DFT results

Ba9PbBi16O34 [P1] / r²SCAN / cell volume V (60 atoms): 1154 Å³ / volume per atom: 19.24 Å³
MgCu2Ga [Fm-3m] / r²SCAN / volume of the unit cell (Z = 4): 219.6 Å³